Calculated properties

- Pt2YSi (Pnma): G₀W₀@r2SCAN G0W0 electron lifetime at 2 eV 10.1 fs, inelastic mean free path of electrons at 2 eV from one-shot GW 2.3 nm, inelastic mean free path of electrons at 5 eV from one-shot GW 0.7 nm, hot-hole lifetime at 2 eV (G0W0) 9.0 fs, hole IMFP at 2 eV (G0W0) 1.8 nm
- SnAu4Cu (R3), start: r²SCAN: G₀W₀@r2SCAN G0W0 electron lifetime at 2 eV 16.9 fs, inelastic mean free path of electrons at 2 eV from one-shot GW 15.4 nm, hot-hole lifetime at 2 eV (G0W0) 22.7 fs, hole IMFP at 2 eV (G0W0) 4.3 nm, inelastic mean free path of electrons at 5 eV from one-shot GW 3.5 nm
- Hf3MgN4 (Pm-3m): G₀W₀@r2SCAN G0W0 electron lifetime at 2 eV 9.2 fs, inelastic mean free path of electrons at 2 eV from one-shot GW 7.1 nm, inelastic mean free path of electrons at 5 eV from one-shot GW 1.5 nm, hot-hole lifetime at 2 eV (G0W0) 6.0 fs, hole IMFP at 2 eV (G0W0) 4.9 nm